Calculated properties

| compound | symmetry | functional | result |
|---|---|---|---|
| MoPt3Si4 | Pnma | r²SCAN | volume of the conventional unit cell (Z = 4) 473.0 Å³ |
| Fe5Pd4Ru | No. 65 | MACE-MPA-0 (machine-learned potential) | conventional cell volume 276.5 Å³; number of formula units Z 2; volume per atom 13.82 Å³ |
| MgSiPSb | I212121 | HSE | volume of the conventional unit cell 399.3 Å³; number of formula units Z 4; volume per atom 24.96 Å³ |
| F6Li2MoNa | No. 148 | LC-ωPBE | unit cell volume (hexagonal axes, 30 atoms) 367.9 Å³ |